DFT results

Ba₄Si₂Te₅Se₃ in P1, no. 1, n-type carriers by r²SCAN + spin-orbit coupling => highest power factor over relaxation time (300 K) 8.4 ×10¹⁰ W/(m K² s), highest power factor over relaxation time (600 K) 18 ×10¹⁰ W/(m K² s), highest power factor over relaxation time (900 K) 26 ×10¹⁰ W/(m K² s)
Ca₂HfSnO₆ in P2₁/c, no. 14, n-type carriers by HSE06 + spin-orbit coupling => highest power factor over relaxation time (with a coefficient of at least 100 microvolt per K, 300 K) 7.3 ×10¹⁰ W/(m K² s)
Ba₂HoSbO₆ in Fm3̄m, no. 225, holes by hybrid DFT (HSE06) => highest power factor over relaxation time (300 K) 34 ×10¹⁰ W/(m K² s), highest power factor over relaxation time (600 K) 59 ×10¹⁰ W/(m K² s), highest power factor over relaxation time (900 K) 71 ×10¹⁰ W/(m K² s)
Mg3Ti2O7 in Cmc21, electrons by r²SCAN + spin-orbit coupling => highest power factor over relaxation time (300 K) 17 ×10¹⁰ W/(m K² s), highest power factor over relaxation time (600 K) 33 ×10¹⁰ W/(m K² s), highest power factor over relaxation time (900 K) 39 ×10¹⁰ W/(m K² s)
GaV₃O₉ in C2/c, no. 15, holes by HSE06 + spin-orbit coupling (remark: The holes are so heavy that they may hop rather than move in bands, which the calculation assumes) => highest power factor over relaxation time (300 K) 8.3 ×10¹⁰ W/(m K² s), highest power factor over relaxation time (600 K) 9.2 ×10¹⁰ W/(m K² s), highest power factor over relaxation time (900 K) 9.7 ×10¹⁰ W/(m K² s)
ThNF in R3̄m, no. 166, n-type carriers by r²SCAN + spin-orbit coupling => highest power factor over relaxation time (300 K) 17 ×10¹⁰ W/(m K² s), highest power factor over relaxation time (600 K) 31 ×10¹⁰ W/(m K² s), highest power factor over relaxation time (900 K) 41 ×10¹⁰ W/(m K² s)
PtSnS₄ in P2/m, no. 10, holes by r²SCAN + spin-orbit coupling (remark: The undoped crystal's own electrons and holes change the coefficient by 10 μV/K or more up to 10¹⁸ per cm³ at 900 K, and the second set's often at heavier doping and lower temperature too. Those values hang on the gap, and on giving electrons and holes the same relaxation time. r2SCAN usually makes a gap too narrow. HSE06 gives these bands a gap of 1.82 eV) => highest power factor over relaxation time (300 K) 9.6 ×10¹⁰ W/(m K² s), highest power factor over relaxation time (600 K) 26 ×10¹⁰ W/(m K² s), highest power factor over relaxation time (900 K) 44 ×10¹⁰ W/(m K² s)
HfNi₃ in R3̄m, no. 166, holes by HSE06 + spin-orbit coupling => highest power factor over relaxation time (600 K) 1.0 ×10¹⁰ W/(m K² s), highest power factor over relaxation time (900 K) 5.4 ×10¹⁰ W/(m K² s)
Mg3Hf2TiN6 in C2/m, electrons by r²SCAN + spin-orbit coupling (remark: The undoped crystal's own electrons and holes change the coefficient by 10 μV/K or more up to 10¹⁸ per cm³ at 900 K, and the second set's often at heavier doping and lower temperature too. Those values hang on the gap, and on giving electrons and holes the same relaxation time. r2SCAN usually makes a gap too narrow. HSE06 gives these bands a gap of 1.73 eV) => highest power factor over relaxation time (300 K) 12 ×10¹⁰ W/(m K² s), highest power factor over relaxation time (600 K) 33 ×10¹⁰ W/(m K² s), highest power factor over relaxation time (900 K) 52 ×10¹⁰ W/(m K² s)
Ba₂BiVO₆ in Cmc2₁, no. 36, holes by HSE06 + spin-orbit coupling => highest power factor over relaxation time (300 K) 8.1 ×10¹⁰ W/(m K² s), highest power factor over relaxation time (600 K) 12 ×10¹⁰ W/(m K² s), highest power factor over relaxation time (900 K) 15 ×10¹⁰ W/(m K² s)
Pb2OF2 in P42/nmc, electrons by HSE06 + spin-orbit coupling => highest power factor over relaxation time (300 K) 3.2 ×10¹⁰ W/(m K² s), highest power factor over relaxation time (600 K) 8.9 ×10¹⁰ W/(m K² s), highest power factor over relaxation time (900 K) 15 ×10¹⁰ W/(m K² s)
Ag₂SnTe₃ in Cmc2₁, no. 36, holes by r²SCAN + spin-orbit coupling (remark: The undoped crystal's own electrons and holes change the coefficient by 10 μV/K or more up to 10¹⁸ per cm³ at 300 K, up to 10¹⁹ at 600 K and up to 10²⁰ at 900 K, and the second set's often at heavier doping and lower temperature too. Those values, of which some even have their sign reversed, hang on the gap, and on giving electrons and holes the same relaxation time. r2SCAN usually makes a gap too narrow. HSE06 gives these bands a gap of 0.38 eV) => highest power factor over relaxation time (with a coefficient of at least 100 microvolt per K, 300 K) 4.2 ×10¹⁰ W/(m K² s)
SrYAuSe₃ in P2₁/m, no. 11, holes by r²SCAN + spin-orbit coupling (remark: The undoped crystal's own electrons and holes change the coefficient by 10 μV/K or more up to 10¹⁹ per cm³ at 600 K and up to 10¹⁹ at 900 K, and the second set's often at heavier doping and lower temperature too. Those values, of which some even have their sign reversed, hang on the gap, and on giving electrons and holes the same relaxation time. r2SCAN usually makes a gap too narrow. HSE06 gives these bands a gap of 0.91 eV) => highest power factor over relaxation time (300 K) 7.2 ×10¹⁰ W/(m K² s), highest power factor over relaxation time (600 K) 13 ×10¹⁰ W/(m K² s), highest power factor over relaxation time (900 K) 16 ×10¹⁰ W/(m K² s)
LaMg₂TaN₄ in Pmn2₁, no. 31, holes by r²SCAN + spin-orbit coupling => highest power factor over relaxation time (300 K) 12 ×10¹⁰ W/(m K² s), highest power factor over relaxation time (600 K) 27 ×10¹⁰ W/(m K² s), highest power factor over relaxation time (900 K) 36 ×10¹⁰ W/(m K² s)
Ba₃(BO₃)₂ in R3̄c, no. 167, holes by HSE06 + spin-orbit coupling (remark: The holes are so heavy that they may hop rather than move in bands, which the calculation assumes) => highest power factor over relaxation time (300 K) 14 ×10¹⁰ W/(m K² s), highest power factor over relaxation time (600 K) 17 ×10¹⁰ W/(m K² s), highest power factor over relaxation time (900 K) 17 ×10¹⁰ W/(m K² s)
KInTe₂ in I4/mcm, no. 140, n-type carriers by HSE06 + spin-orbit coupling => highest power factor over relaxation time (300 K) 13 ×10¹⁰ W/(m K² s), highest power factor over relaxation time (600 K) 32 ×10¹⁰ W/(m K² s), highest power factor over relaxation time (900 K) 49 ×10¹⁰ W/(m K² s)